Calculated properties

F-43m BeS(110) on P3221 SiO2(01-11) / r²SCAN+rVV10 with HSE06 band edges / band offset VBM(BeS) − VBM(SiO2) 1.67 eV / band offset CBM(BeS) − CBM(SiO2) -2.12 eV